Q: What does r2SCAN + spin-orbit coupling give for electrons in rhombohedral rubidium gold fluoride (RbAuF6) [R-3, No. 148] (remark: The electrons are so heavy that they may hop rather than move in bands, which the calculation assumes)?
A: The highest power factor over relaxation time (300 K) is 16 ×10¹⁰ W/(m K² s), the highest power factor over relaxation time (600 K) is 12 ×10¹⁰ W/(m K² s) and the highest power factor over relaxation time (900 K) is 9.2 ×10¹⁰ W/(m K² s).

Q: What does HSE06 + spin-orbit coupling give for electrons in trigonal strontium zinc arsenide (SrZn2As2) [P-3m1, No. 164]?
A: The highest power factor over relaxation time (with a coefficient of at least 100 microvolt per K, 300 K) is 8.1 ×10¹⁰ W/(m K² s) and the highest power factor over relaxation time (with a coefficient of at least 100 microvolt per K, 600 K) is 41 ×10¹⁰ W/(m K² s).

Task: estimate the r2SCAN + spin-orbit coupling result for holes in monoclinic La4N2S3 [C2/m, No. 12].
Answer: highest power factor over relaxation time (300 K) 9.9 ×10¹⁰ W/(m K² s), highest power factor over relaxation time (600 K) 25 ×10¹⁰ W/(m K² s) and highest power factor over relaxation time (900 K) 31 ×10¹⁰ W/(m K² s)

Q: What does HSE06 + spin-orbit coupling give for holes in tetragonal ordered CuIn0.5Al0.5Se2 [I-42m, No. 121]?
A: The highest power factor over relaxation time (with a coefficient of at least 100 microvolt per K, 300 K) is 9.8 ×10¹⁰ W/(m K² s).

Task: estimate the r2SCAN + spin-orbit coupling result for electrons in monoclinic In2Te2S [C2/m, No. 12].
Answer: highest power factor over relaxation time (300 K) 7.5 ×10¹⁰ W/(m K² s), highest power factor over relaxation time (600 K) 24 ×10¹⁰ W/(m K² s) and highest power factor over relaxation time (900 K) 43 ×10¹⁰ W/(m K² s)

Q: What does r2SCAN + spin-orbit coupling give for electrons in rhombohedral ZnGeF6 [R-3, No. 148]?
A: The highest power factor over relaxation time (300 K) is 3.1 ×10¹⁰ W/(m K² s), the highest power factor over relaxation time (600 K) is 8.6 ×10¹⁰ W/(m K² s) and the highest power factor over relaxation time (900 K) is 16 ×10¹⁰ W/(m K² s).

Q: What does HSE06 + spin-orbit coupling give for electrons in orthorhombic AlSbO4 [Cmmm, No. 65]?
A: The highest power factor over relaxation time (300 K) is 2.4 ×10¹⁰ W/(m K² s), the highest power factor over relaxation time (600 K) is 6.6 ×10¹⁰ W/(m K² s) and the highest power factor over relaxation time (900 K) is 12 ×10¹⁰ W/(m K² s).

Task: estimate the HSE06 + spin-orbit coupling result for electrons in monoclinic Cu2CdGeSeS3 [Cm, No. 8].
Answer: highest power factor over relaxation time (with a coefficient of at least 100 microvolt per K, 600 K) 4.3 ×10¹⁰ W/(m K² s) and highest power factor over relaxation time (with a coefficient of at least 100 microvolt per K, 900 K) 9.8 ×10¹⁰ W/(m K² s)

Task: estimate the r2SCAN + spin-orbit coupling result for holes in orthorhombic Sr(BH4)2 [Pbcn, No. 60].
Answer: highest power factor over relaxation time (300 K) 7.8 ×10¹⁰ W/(m K² s), highest power factor over relaxation time (600 K) 15 ×10¹⁰ W/(m K² s) and highest power factor over relaxation time (900 K) 19 ×10¹⁰ W/(m K² s)

Q: What does r2SCAN + spin-orbit coupling give for holes in trigonal YCuSeS [P3m1, No. 156]?
A: The highest power factor over relaxation time (300 K) is 9.6 ×10¹⁰ W/(m K² s), the highest power factor over relaxation time (600 K) is 32 ×10¹⁰ W/(m K² s) and the highest power factor over relaxation time (900 K) is 58 ×10¹⁰ W/(m K² s).

Task: estimate the HSE06 + spin-orbit coupling result for holes in monoclinic strontium hafnium vanadium oxide (SrHfV2O8) [C2/m, No. 12].
Answer: highest power factor over relaxation time (300 K) 9.2 ×10¹⁰ W/(m K² s), highest power factor over relaxation time (600 K) 24 ×10¹⁰ W/(m K² s) and highest power factor over relaxation time (900 K) 31 ×10¹⁰ W/(m K² s)

Q: What does HSE06 + spin-orbit coupling give for holes in triclinic TlC3H2Se [P-1, No. 2]?
A: The highest power factor over relaxation time (300 K) is 13 ×10¹⁰ W/(m K² s), the highest power factor over relaxation time (600 K) is 28 ×10¹⁰ W/(m K² s) and the highest power factor over relaxation time (900 K) is 38 ×10¹⁰ W/(m K² s).

Q: What does r2SCAN + spin-orbit coupling give for electrons in BaAg2SnTeS3 [P1] (remark: The undoped crystal's own electrons and holes change the coefficient by 10 μV/K or more up to 10¹⁸ per cm³ at 900 K, and the second set's often at heavier doping and lower temperature too. Those values hang on the gap, and on giving electrons and holes the same relaxation time. r2SCAN usually makes a gap too narrow. HSE06 gives these bands a gap of 1.31 eV)?
A: The highest power factor over relaxation time (with a coefficient of at least 100 microvolt per K, 300 K) is 4.8 ×10¹⁰ W/(m K² s).

Q: What does r2SCAN + spin-orbit coupling give for holes in cubic strontium bismuth nitride (Sr3BiN) [Pm-3m, No. 221] (remark: The undoped crystal's own electrons and holes change the coefficient by 10 μV/K or more up to 10¹⁸ per cm³ at 600 K and up to 10¹⁹ at 900 K, and the second set's often at heavier doping and lower temperature too. Those values hang on the gap, and on giving electrons and holes the same relaxation time. r2SCAN usually makes a gap too narrow. HSE06 gives these bands a gap of 0.58 eV)?
A: The highest power factor over relaxation time (with a coefficient of at least 100 microvolt per K, 300 K) is 2.9 ×10¹⁰ W/(m K² s), the highest power factor over relaxation time (with a coefficient of at least 100 microvolt per K, 600 K) is 7.6 ×10¹⁰ W/(m K² s) and the highest power factor over relaxation time (with a coefficient of at least 100 microvolt per K, 900 K) is 19 ×10¹⁰ W/(m K² s).

Task: estimate the r2SCAN + spin-orbit coupling result for holes in cubic barium aluminum tantalum oxide (Ba2AlTaO6) [Fm-3m, No. 225].
Answer: highest power factor over relaxation time (300 K) 37 ×10¹⁰ W/(m K² s), highest power factor over relaxation time (600 K) 68 ×10¹⁰ W/(m K² s) and highest power factor over relaxation time (900 K) 84 ×10¹⁰ W/(m K² s)

Task: estimate the HSE06 + spin-orbit coupling result for electrons in BaSrMgP2 [Cmc21].
Answer: highest power factor over relaxation time (300 K) 3.9 ×10¹⁰ W/(m K² s), highest power factor over relaxation time (600 K) 14 ×10¹⁰ W/(m K² s) and highest power factor over relaxation time (900 K) 28 ×10¹⁰ W/(m K² s)

Q: What does r2SCAN + spin-orbit coupling give for electrons in Sc2O3 [R-3c]?
A: The highest power factor over relaxation time (300 K) is 40 ×10¹⁰ W/(m K² s), the highest power factor over relaxation time (600 K) is 65 ×10¹⁰ W/(m K² s) and the highest power factor over relaxation time (900 K) is 74 ×10¹⁰ W/(m K² s).

Task: estimate the HSE06 + spin-orbit coupling result for electrons in anorthite (CaAl2Si2O8) [P-1, No. 2].
Answer: highest power factor over relaxation time (300 K) 2.9 ×10¹⁰ W/(m K² s), highest power factor over relaxation time (600 K) 7.9 ×10¹⁰ W/(m K² s) and highest power factor over relaxation time (900 K) 15 ×10¹⁰ W/(m K² s)

Task: estimate the HSE06 + spin-orbit coupling result for holes in triclinic silver indium selenide (AgIn3Se5) [P1, No. 1].
Answer: highest power factor over relaxation time (with a coefficient of at least 100 microvolt per K, 300 K) 7.0 ×10¹⁰ W/(m K² s)

Q: What does HSE give for electrons in trigonal intermetallic Li3SmBi2 [P-3m1, No. 164]?
A: The highest power factor over relaxation time (with a coefficient of at least 100 microvolt per K, 300 K) is 9.7 ×10¹⁰ W/(m K² s) and the highest power factor over relaxation time (with a coefficient of at least 100 microvolt per K, 600 K) is 37 ×10¹⁰ W/(m K² s).

Task: estimate the r2SCAN + spin-orbit coupling result for electrons in orthorhombic ordered Sr0.5Ca0.5CO3 [Pmc21, No. 26].
Answer: highest power factor over relaxation time (300 K) 5.6 ×10¹⁰ W/(m K² s), highest power factor over relaxation time (600 K) 15 ×10¹⁰ W/(m K² s) and highest power factor over relaxation time (900 K) 20 ×10¹⁰ W/(m K² s)

Task: estimate the r2SCAN + spin-orbit coupling result for electrons in monoclinic Ca5Ge2N6 [C2/c, No. 15].
Answer: highest power factor over relaxation time (300 K) 2.3 ×10¹⁰ W/(m K² s)

Task: estimate the HSE06 + spin-orbit coupling result for electrons in rhombohedral Sc3O3(PO4) [R3m, No. 160].
Answer: highest power factor over relaxation time (300 K) 18 ×10¹⁰ W/(m K² s), highest power factor over relaxation time (600 K) 28 ×10¹⁰ W/(m K² s) and highest power factor over relaxation time (900 K) 30 ×10¹⁰ W/(m K² s)

Q: What does r2SCAN + spin-orbit coupling give for holes in rankinite (Ca3Si2O7)?
A: The highest power factor over relaxation time (300 K) is 6.2 ×10¹⁰ W/(m K² s) and the highest power factor over relaxation time (600 K) is 7.7 ×10¹⁰ W/(m K² s).